First-principles data

SrSc<sub>2</sub>S<sub>4</sub> (space group Pnma, #62) was studied in HSE, where its unit cell volume equals 605.1 Å³ and its number of atoms in the cell equals 28. Li<sub>2</sub>BaZrF<sub>8</sub> (space group I-4, #82) was studied in r²SCAN, where its volume of the unit cell equals 313.9 Å³ and its number of formula units Z equals 2.